Simulation summary

At the SevenNet-0 (machine-learned potential) level, Al₃SbS₄Se₂ (space group Cm) shows a unit cell volume (Z = 2) of 530.9 Å³ and a volume per atom of 26.54 Å³.

According to DFT (r2SCAN), VW2Mo5 (space group I4/mmm) has a cell volume V of 246.7 Å³, a number of formula units Z of 2 and a volume per atom of 15.42 Å³.

According to DFT (r2SCAN), dhcp Pd has a unit cell volume (4 atoms) of 60.02 Å³.

At the DFT (r2SCAN) level, Co₃Pt₇ (space group C2/m) shows a volume of the conventional unit cell (Z = 2) of 285.0 Å³.

According to r²SCAN+rVV10, BaMg₂P₂ (space group P3̄m1) has a volume of the unit cell (5 atoms) of 124.5 Å³.

According to PET-OMAD-S (machine-learned potential), SrMg₅Se₆ (space group C2/m) has a volume of the conventional unit cell of 522.6 Å³ and a number of formula units Z of 2.

At the MACE-MPA-0 (machine-learned potential) level, SnZn₂O₃ (space group P6₃mc) shows a cell volume V (12 atoms) of 172.5 Å³ and a volume per atom of 14.38 Å³.

According to r²SCAN+rVV10, Pd4Au3Ga (space group P4/mmm) has a conventional cell volume of 124.6 Å³, a number of atoms in the cell of 8 and a volume per atom of 15.57 Å³.

At the DFT (LDA) level, CsIrSe2 (space group P63/mmc) shows a unit cell volume of 190.8 Å³ and a number of formula units Z of 2.

At the DFT (PBEsol) level, CdBeSSe (space group P3m1) shows a conventional cell volume of 247.4 Å³ and a number of formula units Z of 3.

According to r²SCAN+rVV10, gamma′-GaSe (space group R3̄m) has a conventional cell volume (hexagonal axes, 12 atoms) of 295.2 Å³.

According to DFT (r2SCAN), La₂Pd₆P₃ (space group P6̄2m) has a cell volume V of 199.6 Å³ and a number of atoms in the cell of 11.